formula	space group	theory	unit-cell volume [Å³]	number of atoms in the cell
orthorhombic Y4Ni13C4	Cmmm	DFT (PBE)	542.2	42